HSE predicts that Fe<sub>6</sub>AlGe (P4/mmm) has a magnetic moment of 16.77 μB per formula unit.
r2SCAN+D4 predicts that germanium(II) bromide (R-3m) has a net magnetic moment of 0.00 μB per formula unit.
HSE predicts that Co<sub>2</sub>PdPtNi<sub>8</sub> (C2/m) (remark: another spin order may be lower) has a net magnetic moment of 12.28 μB/formula unit.
r²SCAN predicts that CaTiC (Cmcm) has a total magnetic moment per formula unit of 0.00 μB.
r²SCAN gives MgIr<sub>2</sub>O<sub>6</sub> (P321) a total spin moment of 0.00 μB per formula unit.
GGA-PBE gives Ta<sub>2</sub>WCu<sub>2</sub>Si<sub>2</sub> (I4/mmm) a total magnetic moment of 0.00 μB per formula unit.
r²SCAN gives KTbGeS4 (P21) (remark: 4f moments left out) a net magnetic moment of 0.00 μB/formula unit.
PBE+U predicts that Zn<sub>4</sub>RhFeO<sub>7</sub> (P6<sub>3</sub>/mmc) (remark: another spin order may be lower) has a magnetic moment of 4.86 μB/formula unit.
GGA-PBEsol predicts that CrFeSb4 (P2/m) (remark: other calculations of this phase find no net moment) has a total spin moment of 1.98 μB/formula unit.
optB88-vdW gives CoPd3 (P4/nmm) (remark: another spin order may be lower) a net magnetic moment of 2.33 μB per formula unit.
r2SCAN+rVV10 predicts that Na<sub>3</sub>TeCl (Pm-3m) has a net moment of 0.00 μB/formula unit.
r²SCAN predicts that Ba24CuSn7O40 (I-4) (remark: the magnetic order is undecided) has a total magnetic moment of 3.00 μB/formula unit.
r²SCAN predicts that orthorhombic ZnSr2GeS5 (Pca21) has a magnetic moment per formula unit of 0.00 μB.
r²SCAN predicts that Sc3Al8Ge (C2/m) has a total magnetic moment of 0.00 μB per formula unit.
r²SCAN gives Ta15C13 (C2/m) a magnetic moment of 0.00 μB/formula unit.
r²SCAN predicts that Ni<sub>2</sub>Si<sub>2</sub>O<sub>7</sub> (C2/m) (remark: another spin order may be lower) has a magnetic moment of 2.00 μB/formula unit.